{"compound": "Ag2MgGaF7", "space_group": "Imma", "system": "(013) surface, ending in 2 F over F and F, from the bulk band edges", "method": "hybrid DFT (HSE06)", "VBM depth below vacuum [eV]": 8.0}
{"compound": "In2 Sc1 Y2", "space_group": "P4/mbm", "method": "DFT (r2SCAN)", "volume-normalized absorption cross section of a small nanosphere in water (400–700 nm) [μm²/μm³]": 26, "volume-normalized absorption cross section of a small nanosphere in water (700–1350 nm) [μm²/μm³]": 6.1}
{"compound": "Br2 Cl4 Rb2 Ti1", "space_group": "I4/m", "system": "on the lattice of Rb2ZrCl4Br2", "method": "DFT (PBEsol)", "lowest optical phonon frequency at Γ (imaginary shown as negative) [cm⁻¹]": 21.90}
{"compound": "As1 O6 Sn1 Ta1", "space_group": "P312", "method": "LDA+U", "lowest optical phonon frequency at Γ (imaginary shown as negative) [cm⁻¹]": -70.95}
{"compound": "Pd1 Sc2 Zn1", "space_group": "Fm-3m", "method": "DFT (r2SCAN)", "occupation n_3d per Sc atom": 1.9, "barycentre of the filled part of the Sc 3d band referenced to the Fermi energy [eV]": -1.93, "occupation n_4d per Pd atom": 9.3, "barycentre of the filled part of the Pd 4d band referenced to the Fermi energy [eV]": -3.62, "occupation n_3d per Zn atom": 9.9, "barycentre of the filled part of the Zn 3d band referenced to the Fermi energy [eV]": -7.38}
{"compound": "As3 Fe2 Te1", "space_group": "Pm", "method": "hybrid DFT (HSE06)", "computed energy band gap [eV]": 0.0}
{"compound": "Cr1 Ni1 O4 Zn1", "space_group": "Imma", "system": "substitutional S impurity at the O site (SO) (next to 1 Cr, 2 Ni and 1 Zn), 1 in 16", "method": "r2SCAN+rVV10", "remark": "doubtful: it includes the strain energy of another functional's geometry", "substitution energy E_sub [eV]": 2.5}
{"compound": "Au1 In2 Mg5 Pd2", "space_group": "P4/mbm", "method": "DFT (r2SCAN)", "occupation n_5p per In atom": 2.7, "barycentre of the filled part of the In 5p band referenced to the Fermi energy [eV]": -2.83}
{"compound": "Sc4NS2", "space_group": "Cmmm", "method": "DFT (r2SCAN)", "interband ε2 at 3 eV": 6.6, "interband ε2 at 5 eV": 5.0}
{"compound": "As1 Au2 Sb1 Te2", "space_group": "Cc", "method": "r2SCAN+rVV10", "atomic volume [Å³/atom]": 26}
{"compound": "LaYO3", "space_group": "Imma", "system": "electrons", "method": "r2SCAN with spin–orbit coupling", "S (600 K, doping 1e+18 cm⁻³) [μV/K]": -610, "S (600 K, doping 1e+19 cm⁻³) [μV/K]": -413, "S (600 K, doping 1e+20 cm⁻³) [μV/K]": -225, "S (600 K, doping 1e+21 cm⁻³) [μV/K]": -83}
{"compound": "Cl1 Cs1 K2 Te1", "space_group": "Cmcm", "method": "r2SCAN+rVV10", "E above hull [meV per atom]": 74, "atomization energy per atom [eV atom⁻¹]": 2.89, "density [g cm⁻³]": 2.89, "formation energy with SOC [eV atom⁻¹]": -1.600}
{"compound": "CsV3F9", "space_group": "P6/mmm", "method": "r2SCAN+U", "ε1 at 633 nm": 2.0, "optical dielectric constant (imaginary part, 633 nm)": 0.02}
{"compound": "B1 La3 N2 O3", "space_group": "Pnma", "system": "O-site vacancy (VO), site 4c at 0.4 0.25 0.42", "method": "DD-RSH-CAM", "remark": "further charges may be stable", "E(+2/+1) - E_VBM [eV]": 2.55, "E_CBM - E(+2/+1) [eV]": 0.14, "E(+1/0) - E_VBM [eV]": 2.57, "E_CBM - E(+1/0) [eV]": 0.12}
{"compound": "In1 La5 Te4", "space_group": "I4/m", "method": "r2SCAN+rVV10", "optical reflectivity R at 450 nm [%]": 21, "optical reflectivity R at 550 nm [%]": 32, "optical reflectivity R at 633 nm [%]": 37, "optical reflectivity R at 650 nm [%]": 38}
{"compound": "Fe1 Hf1 Ru1 Sc1", "space_group": "F-43m", "system": "99Ru Mössbauer parameters", "method": "DFT (r2SCAN)", "Ru Mössbauer isomer shift with respect to ruthenium metal [mm/s]": 0.07, "electric quadrupole interaction parameter eQV_zz for ruthenium [mm/s]": -0.02, "electric field gradient (EFG) Vzz at ruthenium nuclei [×10²¹ V/m²]": -0.27, "quadrupole asymmetry parameter for ruthenium": 0.00}
{"compound": "DyCo3B2", "space_group": "P6/mmm", "method": "DFT (r2SCAN)", "remark": "without LO-TO splitting", "highest Γ-point phonon frequency [cm⁻¹]": 607}
{"compound": "Bi1 La2 Mg1", "space_group": "P4/mmm", "method": "r2SCAN+rVV10", "average Bader volume of La [Å3]": 28.3, "average Bader volume of Mg [Å3]": 27.4, "average Bader volume of Bi [Å3]": 41.9}
{"compound": "Zr2ZnGa3", "space_group": "R-3m", "method": "DFT (r2SCAN)", "mean imaginary part of the interband dielectric function from 800 to 2500 nm": 31}
{"compound": "C15H21N2P", "space_group": "P-1", "method": "r2SCAN+rVV10", "E above hull [meV per atom]": 122, "atomization energy per atom [eV atom⁻¹]": 4.66, "density [g cm⁻³]": 1.21}
{"compound": "AgScCr2O8", "space_group": "I-4m2", "method": "r2SCAN with spin–orbit coupling", "remark": "The undoped crystal's own electrons and holes change the coefficient by 10 μV/K or more up to 10¹⁸ per cm³ at 600 K and up to 10¹⁹ at 900 K, and the second set's often at heavier doping and lower temperature too. Those values, of which some even have their sign reversed, hang on the gap, and on giving electrons and holes the same relaxation time. r2SCAN usually makes a gap too narrow. HSE06 gives these bands a gap of 1.73 eV", "undoped thermopower at 600 K with ∇T along a [μV/K]": -384, "undoped thermopower at 900 K with ∇T along a [μV/K]": -325, "thermoelectric power of the undoped crystal parallel to the c axis at 600 K [μV/K]": -331, "thermoelectric power of the undoped crystal parallel to the c axis at 900 K [μV/K]": -287}
{"compound": "Ca1 La3 Zn3", "space_group": "Cmmm", "method": "DFT (r2SCAN)", "ε1 at 633 nm": -10, "optical dielectric constant (imaginary part, 633 nm)": 21}
{"compound": "Zn2CdS2Se", "space_group": "Cmc21", "method": "mTASK", "median of the energy distribution of optical transitions [eV]": 7.906}
{"compound": "Mo2 Ru1 Ti2(001)", "space_group": "I4/mmm", "system": "terminated by Mo over Mo", "method": "DFT (r2SCAN)", "WF [eV]": 3.8}